Simulation summary

Crystal, Space group, Method, EPC constant λ at a p-type doping level of 0.05 holes/atom (r2SCAN), r2SCAN ω_ln for hole doping of 0.05 per atom [meV], r2SCAN-based critical temperature for superconductivity in anisotropic theory under p-type doping of 0.05 holes per atom [K], r2SCAN T_c for p-type doping of 0.05 holes per atom [K]
CdBe4Te5, I-4m2, r2SCAN, 0.184, 13.6, 0.0, 0.0